* antifluorite Li2Se in Fm-3m: vdW-DF3-opt2 unit-cell volume 211.9 Å³, number of formula units Z 4
* trigonal SnSi4C3Ge2 in #156: PET-OMAD-S (machine-learned potential) volume of the unit cell (Z = 1) 152.3 Å³
* cubic YHg in #225: DFT (LDA) unit cell volume (8 atoms) 213.1 Å³
* tetragonal TiNbRu6 in #123: WC cell volume 112.8 Å³, number of atoms in the cell 8
* Tl4BaSnTe4 in P2/m: r²SCAN+rVV10 cell volume (10 atoms) 356.8 Å³, volume per atom 35.68 Å³
* tetragonal Hf2MnAu9 in #123: optPBE-vdW conventional cell volume (Z = 1) 223.2 Å³, volume per atom 18.60 Å³
* monoclinic Mn2FeNiAl4 in #12: DFT-r2SCAN unit cell volume (16 atoms) 208.6 Å³
* monoclinic SnSi2O6 in #5: DFT-PBE volume of the conventional unit cell (18 atoms) 267.9 Å³
* trigonal Te in P3121: DFT (LDA) unit cell volume 96.42 Å³, number of atoms in the cell 3
* Zr3Co6Al2In in Immm: r²SCAN+rVV10 cell volume (24 atoms) 339.8 Å³, volume per atom 14.16 Å³
* cubic MgCu2 in #227: WC cell volume (24 atoms) 336.2 Å³, volume per atom 14.01 Å³
* rhombohedral BaZrO3 in #167: DFT-PBEsol volume of the conventional unit cell (hexagonal axes, 30 atoms) 437.8 Å³, volume per atom 14.59 Å³